First-principles data

Ir3Cu (space group P-6m2); r²SCAN; minimum optical phonon frequency ω_min at the Γ point (imaginary modes negative): 75.41 cm⁻¹; basal-plane ρe-ph at room temperature: 13.99 uOhm cm; phonon-limited resistivity along the c axis at room temperature: 22.61 uOhm cm; λ: 0.531; conduction-electron mean free path at room temperature: 3.853 nm